Simulation summary

V2SmRb3O8 (space group P-3m1, no. 164) | r²SCAN | average volume per atom 18 Å3/atom
ZnAlInO4 (space group R3m, no. 160) | MACE-MPA-0+D3(BJ) (machine-learned potential) | average volume per atom 11 Å3/atom
Zn2GeSiP4 (space group I-4, no. 82) | r2SCANh | average volume per atom 19 Å3/atom
GaGe3Sb (space group Imma, no. 74) | r2SCAN+rVV10 | average volume per atom 25 Å3/atom